Calculated properties

CaFeO3 [R3]
functional: r2SCAN+U
volume of the conventional unit cell (hexagonal axes, 30 atoms): 355.2 Å³

La3Ag4Si4 [Immm]
functional: r2SCAN
volume of the conventional unit cell (22 atoms): 483.3 Å³

Cr3Ge [Pm-3m]
functional: r2SCAN
volume of the conventional unit cell: 48.04 Å³
number of formula units Z: 1

PtGa3 [Cmcm]
functional: r2SCAN
volume of the conventional unit cell: 280.2 Å³
number of atoms in the cell: 16
volume per atom: 17.51 Å³

TaAlB4 [P6/mmm]
functional: r2SCAN
volume of the conventional unit cell (6 atoms): 52.99 Å³
volume per atom: 8.832 Å³

TaOs2In [Fm-3m]
functional: r2SCAN+rVV10
volume of the conventional unit cell (16 atoms): 256.4 Å³

InSeBr [Pmmn]
functional: HSE06+D3
volume of the conventional unit cell: 160.4 Å³
number of atoms in the cell: 6

Y3IrPd3 [R-3]
functional: r2SCAN
volume of the conventional unit cell (hexagonal axes, 42 atoms): 858.1 Å³

PbCd4Te2Se3 [Cm]
functional: PBEsol
volume of the conventional unit cell: 632.5 Å³
number of atoms in the cell: 20
volume per atom: 31.62 Å³

rock-salt InAs [Fm-3m]
functional: GFN1-xTB (tight binding)
volume of the conventional unit cell: 156.1 Å³
number of formula units Z: 4

Cs2KNiF6 [Fm-3m]
functional: r2SCAN
volume of the conventional unit cell: 707.4 Å³
number of atoms in the cell: 40

tetragonal Heusler FeRh2Sb
functional: MACE-MPA-0 (machine-learned potential)
volume of the conventional unit cell (8 atoms): 121.6 Å³